| formula | symmetry | method | computed onset above band gap [eV] | onset of direct absorption at 10 per μm [eV] | direct absorption at 589 nm [per μm] | efficiency of an ideal solar cell 0.5 μm thick by direct absorption [%] |
|---|---|---|---|---|---|---|
| Pb$_6$Sb$_2$O$_{13}$ | #44 | r2SCAN shifted to the HSE06 gap | 0.55 | 3.68 | 0.00 | 6.3 |